Simulation summary

Formula & Space group & Method & Field gradient Vzz (B) [×10²¹ V/m²] & Field gradient's asymmetry (B) & Quadrupole coupling size (B) [MHz] & Highest NQR line (B) [MHz] \\
\hline
KScHBP2O9 & P-1 & DFT-r2SCAN & 0.31 & 0.22 & 0.306 & 0.154 \\